Computed values

crystal  space group  method  result
LaYBiAs  R3m  r2SCAN+rVV10  interband ε2 at 0.5 eV 3.2; interband ε2 at 0.75 eV 7.8; interband ε2 at 1 eV 13; interband ε2 at 1.25 eV 14; interband ε2 at 1.5 eV 12; interband ε2 at 2 eV 8.8
orthorhombic CeAuAl  Pnma, no. 62  DFT-r2SCAN  principal component of the electric field gradient at the aluminum site 1.20 ×10²¹ V/m²; asymmetry parameter of the electric field gradient at Al 0.34; unsigned quadrupole coupling constant (QCC) of Al 4.24 MHz; highest nuclear quadrupole resonance frequency of aluminum 1.25 MHz